DFT results

| crystal | symmetry | functional | result |
|---|---|---|---|
| CoFeHfSi2 | I-4m2 | r²SCAN | states at the Fermi level per eV per atom of its element (Hf 5d) 0.61; states at the Fermi level per eV per atom of its element (Fe 3d) 0.83; states at the Fermi level per eV per atom of its element (Co 3d) 0.51; states at the Fermi level per eV per atom of its element (Si 3p) 0.10 |
| AgPd3Sn4Y2 | P-4m2 | r²SCAN | states at the Fermi level per eV per atom of its element (Y 4d) 0.66; states at the Fermi level per eV per atom of its element (Pd 4d) 0.22; states at the Fermi level per eV per atom of its element (Ag 4d) 0.079; states at the Fermi level per eV per atom of its element (Sn 5s) 0.057; states at the Fermi level per eV per atom of its element (Sn 5p) 0.38 |
| Ga3Ru2Sr | Cmcm | r²SCAN | states at the Fermi level per eV per atom of its element (Sr 4d) 0.30; states at the Fermi level per eV per atom of its element (Ru 4d) 0.96; states at the Fermi level per eV per atom of its element (Ga 4s) 0.021; states at the Fermi level per eV per atom of its element (Ga 4p) 0.24 |
| BaIn5Pd3 | Cmcm | r²SCAN | states at the Fermi level per eV per atom of its element (Ba 5d) 0.49; states at the Fermi level per eV per atom of its element (Pd 4d) 0.20; states at the Fermi level per eV per atom of its element (In 5s) 0.067; states at the Fermi level per eV per atom of its element (In 5p) 0.42 |
| Mg2PdSc3 | Cmmm | r²SCAN | states at the Fermi level per eV per atom of its element (Sc 3d) 0.93; states at the Fermi level per eV per atom of its element (Pd 4d) 0.15 |
| Ni3Pd3Ti2 | Pmmm | r²SCAN | states at the Fermi level per eV per atom of its element (Ti 3d) 0.57; states at the Fermi level per eV per atom of its element (Ni 3d) 0.11; states at the Fermi level per eV per atom of its element (Pd 4d) 0.045 |
| AgGaY | Imm2 | r²SCAN | states at the Fermi level per eV per atom of its element (Y 4d) 0.68; states at the Fermi level per eV per atom of its element (Ag 4d) 0.042; states at the Fermi level per eV per atom of its element (Ga 4s) 0.014; states at the Fermi level per eV per atom of its element (Ga 4p) 0.18 |
| Al6NbW | P4/mmm | r²SCAN | states at the Fermi level per eV per atom of its element (Nb 4d) 0.41; states at the Fermi level per eV per atom of its element (W 5d) 1.26; states at the Fermi level per eV per atom of its element (Al 3p) 0.12 |
| Cr2CuPd9 | P4/mmm | r²SCAN | states at the Fermi level per eV per atom of its element (Cr 3d) 1.75; states at the Fermi level per eV per atom of its element (Pd 4d) 1.28; states at the Fermi level per eV per atom of its element (Cu 3d) 0.29 |
| CaNiSi | P213 | r²SCAN | states at the Fermi level per eV per atom of its element (Ca 3d) 0.15; states at the Fermi level per eV per atom of its element (Ni 3d) 0.15; states at the Fermi level per eV per atom of its element (Si 3p) 0.23 |
| NaSrB12 | Fm-3m | r²SCAN | states at the Fermi level per eV per atom of its element (Sr 4d) 0.033; states at the Fermi level per eV per atom of its element (B 2p) 0.12 |
| B2Co2Er | I4/mmm | r²SCAN | states at the Fermi level per eV per atom of its element (Er 5d) 0.30; states at the Fermi level per eV per atom of its element (Co 3d) 0.37; states at the Fermi level per eV per atom of its element (B 2p) 0.17 |
| AlB2Ru5Ti2 | P4/mbm | r²SCAN | states at the Fermi level per eV per atom of its element (Ti 3d) 0.49; states at the Fermi level per eV per atom of its element (Ru 4d) 0.71; states at the Fermi level per eV per atom of its element (Al 3p) 0.15; states at the Fermi level per eV per atom of its element (B 2p) 0.089 |
| Ba3Bi2InO9 | P-3m1 | r²SCAN | states at the Fermi level per eV per atom of its element (Ba 5d) 0.001; states at the Fermi level per eV per atom of its element (Bi 6s) 0.12; states at the Fermi level per eV per atom of its element (Bi 6p) 0.019; states at the Fermi level per eV per atom of its element (In 5s) 0.018; states at the Fermi level per eV per atom of its element (In 5p) 0.019; states at the Fermi level per eV per atom of its element (O 2p) 0.053 |
| Al5Co4Cr | P4/mmm | r²SCAN | states at the Fermi level per eV per atom of its element (Cr 3d) 0.43; states at the Fermi level per eV per atom of its element (Co 3d) 0.32; states at the Fermi level per eV per atom of its element (Al 3p) 0.11 |
| AlCaY | P63/mmc | r²SCAN | states at the Fermi level per eV per atom of its element (Ca 3d) 0.16; states at the Fermi level per eV per atom of its element (Y 4d) 0.23; states at the Fermi level per eV per atom of its element (Al 3p) 0.17 |
| Hf2ScZr | Imm2 | r²SCAN | states at the Fermi level per eV per atom of its element (Sc 3d) 0.53; states at the Fermi level per eV per atom of its element (Hf 5d) 0.62; states at the Fermi level per eV per atom of its element (Zr 4d) 0.47 |
| EuIrSi3 | I4mm | r²SCAN | states at the Fermi level per eV per atom of its element (Eu 5d) 0.20; states at the Fermi level per eV per atom of its element (Eu 4f) 1.03; states at the Fermi level per eV per atom of its element (Ir 5d) 0.23; states at the Fermi level per eV per atom of its element (Si 3p) 0.17 |
| C2MoTi2 | C2/m | r²SCAN | states at the Fermi level per eV per atom of its element (Ti 3d) 0.58; states at the Fermi level per eV per atom of its element (Mo 4d) 1.09; states at the Fermi level per eV per atom of its element (C 2p) 0.093 |
| AuRh3Y2 | R-3m | r²SCAN | states at the Fermi level per eV per atom of its element (Y 4d) 0.59; states at the Fermi level per eV per atom of its element (Rh 4d) 0.79; states at the Fermi level per eV per atom of its element (Au 5d) 0.23 |
| Mg6PdCu2 | Immm | r²SCAN | states at the Fermi level per eV per atom of its element (Pd 4d) 0.15; states at the Fermi level per eV per atom of its element (Cu 3d) 0.060 |
| Ba3RhAu | P21/m | r²SCAN | states at the Fermi level per eV per atom of its element (Ba 5d) 0.46; states at the Fermi level per eV per atom of its element (Rh 4d) 0.13; states at the Fermi level per eV per atom of its element (Au 5d) 0.016 |
| AuFe4V | F-43m | r²SCAN | states at the Fermi level per eV per atom of its element (V 3d) 0.64; states at the Fermi level per eV per atom of its element (Fe 3d) 0.68; states at the Fermi level per eV per atom of its element (Au 5d) 0.14 |
| Zr3Ir5 | Cmmm | r²SCAN | states at the Fermi level per eV per atom of its element (Zr 4d) 0.25; states at the Fermi level per eV per atom of its element (Ir 5d) 0.42 |
| C4CuHf6 | Cmcm | r²SCAN | states at the Fermi level per eV per atom of its element (Hf 5d) 0.40; states at the Fermi level per eV per atom of its element (Cu 3d) 0.13; states at the Fermi level per eV per atom of its element (C 2p) 0.092 |
| Cu2Ni4Zn3 | C2/m | r²SCAN | states at the Fermi level per eV per atom of its element (Ni 3d) 0.89; states at the Fermi level per eV per atom of its element (Cu 3d) 0.16; states at the Fermi level per eV per atom of its element (Zn 3d) 0.018 |
| Y3Pt7Si4 | C2/m | r²SCAN | states at the Fermi level per eV per atom of its element (Y 4d) 0.40; states at the Fermi level per eV per atom of its element (Pt 5d) 0.22; states at the Fermi level per eV per atom of its element (Si 3p) 0.27 |
| Co8HfNb3 | P3m1 | r²SCAN | states at the Fermi level per eV per atom of its element (Hf 5d) 0.57; states at the Fermi level per eV per atom of its element (Nb 4d) 0.79; states at the Fermi level per eV per atom of its element (Co 3d) 0.68 |
| Ga4In3Zn2 | P-1 | r²SCAN | states at the Fermi level per eV per atom of its element (Zn 3d) 0.010; states at the Fermi level per eV per atom of its element (In 5s) 0.11; states at the Fermi level per eV per atom of its element (In 5p) 0.26; states at the Fermi level per eV per atom of its element (Ga 4s) 0.067; states at the Fermi level per eV per atom of its element (Ga 4p) 0.33 |
| CoLaNSi | P4/nmm | r²SCAN | states at the Fermi level per eV per atom of its element (La 5d) 0.33; states at the Fermi level per eV per atom of its element (La 4f) 0.064; states at the Fermi level per eV per atom of its element (Co 3d) 0.58; states at the Fermi level per eV per atom of its element (Si 3p) 0.16; states at the Fermi level per eV per atom of its element (N 2p) 0.15 |
| MnPt5Sn | P4/mmm | r²SCAN | states at the Fermi level per eV per atom of its element (Mn 3d) 0.21; states at the Fermi level per eV per atom of its element (Pt 5d) 0.51; states at the Fermi level per eV per atom of its element (Sn 5s) 0.055; states at the Fermi level per eV per atom of its element (Sn 5p) 0.23 |
| Hf6PdIn2 | P-62m | r²SCAN | states at the Fermi level per eV per atom of its element (Hf 5d) 0.89; states at the Fermi level per eV per atom of its element (Pd 4d) 0.13; states at the Fermi level per eV per atom of its element (In 5s) 0.016; states at the Fermi level per eV per atom of its element (In 5p) 0.19 |